DFT results

crystal, space group, system, method, remark, total spin moment ms of the cell [Bohr magnetons], maximum spin magnetic moment on a single atom [Bohr magnetons]
orthorhombic beryllium silicon nitride, Pna21, "Ni replacing Si, substituted fraction x = 1/8", r2SCAN, doubtful: the cell isn't fully relaxed, 2, 1.196
Al2MgSe4, P-42m, "As replacing Se, substituted fraction x = 1/16", AM05, -, 0.999, 0.333
Ba4SeTe3, Cmmm, "neutral vacancy on the Ba sublattice (next to 2 Se and 4 Te), 32-atom simulation cell", PBEsol, "doubtful: the moment doesn't fit the electron count, so bands are partly filled on this k-mesh", 1.044, 0.221
EuFCl, P4/nmm, "S replacing Cl, substituted fraction x = 1/8", PBEsol, -, 55, 6.706